| Crystal | Symmetry | Theory | Frequency of the lowest Γ-point optical mode (negative values denote imaginary frequencies) [cm⁻¹] |
|---|---|---|---|
| orthorhombic HgMg₃Te₄ | Amm2 | LDA+SOC | 24.48 |
| tetragonal Ni₂HfGe₂ | I4/mmm | AM05 | 101.8 |